Task: estimate the DFT-r2SCAN result for orthorhombic GaV9Ge2 (space group Pmmm, No. 47).
Answer: formation energy relative to the convex hull 17 meV atom⁻¹, cohesive energy per atom 4.72 eV/atom, Fermi-level density of states 1.24 per eV per atom, unenhanced Sommerfeld coefficient γ 35.2 mJ/(mol K²) and density ρ 6.93 g/cm^3

Task: estimate the r²SCAN+rVV10, harmonic, at constant volume result for tetragonal CaSO4 (calcium sulfate) (space group I-42m, No. 121).
Answer: harmonic heat capacity at 298 K by r2SCAN 97.8 J/(mol K)
Measurements on CaSO4 (Cmcm) find a heat capacity of 97.2 J/(mol K).

Q: What does DFT-r2SCAN give for tetragonal Bi2Ni2TiMg (space group I-42d, No. 122)?
A: The vibrational entropy S_vib at T = 50 K is 20.4 J/(mol K), the vibrational entropy S_vib at T = 100 K is 66.6 J/(mol K), the vibrational entropy S_vib at T = 200 K is 145.8 J/(mol K), the vibrational entropy S_vib at T = 298 K is 200.4 J/(mol K), the vibrational entropy S_vib at T = 600 K is 301.2 J/(mol K) and the vibrational entropy S_vib at T = 1000 K is 377.4 J/(mol K).

Q: What does DFT-r2SCAN give for tetragonal Ga2Pd7Sc (space group I4/mmm, No. 139)?
A: The formation energy relative to the convex hull is 49 meV atom⁻¹, the cohesive energy per atom is 4.52 eV/atom, the Fermi-level density of states is 0.19 per eV per atom, the unenhanced Sommerfeld coefficient γ is 4.4 mJ/(mol K²) and the density ρ is 9.61 g/cm^3.